Within derived from Berry phases for the Born charges (r2SCAN+U+rVV10), WVSe2S2 (space group #187) is found to have a ⟨Z*⟩(W) of -0.44 e.